DFT results

Q: What does GAM give for tetragonal Ba₂V₂Se₂OF₂ (space group I4/mmm) (remark: not the ground state)?
A: The total magnetic moment is 6.00 μB/formula unit.

Task: estimate the r²SCAN result for L10 iron palladium.
Answer: total magnetic moment 3.49 μB per formula unit

Q: What does HSE give for tetragonal LiGaAl₂O₂N₂ (space group P4̄m2)?
A: The net moment is 0.00 μB/formula unit.

Task: estimate the r²SCAN result for cubic BaHg (space group Pm3̄m).
Answer: total magnetic moment per formula unit 0.00 μB

Task: estimate the r2SCANh result for monoclinic RbNbS₅ (space group P2₁/c).
Answer: total spin moment per formula unit 0.00 μB

Task: estimate the r²SCAN result for monoclinic K₂Fe₂O₅ (space group C2/m).
Answer: total spin moment per formula unit 0.00 μB

Q: What does r²SCAN give for A15 V₃Al (remark: other calculations of this phase find no net moment)?
A: The net magnetic moment is 1.79 μB/formula unit.

Task: estimate the HSE result for hexagonal barium germanate (space group P6₃cm).
Answer: magnetic moment per formula unit 0.00 μB

Task: estimate the GGA-PBEsol result for rhombohedral TlCrS₂ (space group R3̄m) (remark: not the ground state).
Answer: total magnetic moment per formula unit 0.00 μB

Task: estimate the r²SCAN result for tetragonal BaCaSi (space group P4/nmm).
Answer: magnetic moment per formula unit 0.00 μB

Task: estimate the HSE result for tetragonal MnPd₄ (space group I4/m) (remark: not the ground state).
Answer: magnetic moment 5.52 μB per formula unit

Task: estimate the GGA-PBEsol result for NdOs2Al2B (space group P4/mmm) (remark: doubtful; another spin order may be lower).
Answer: total spin moment per formula unit 3.32 μB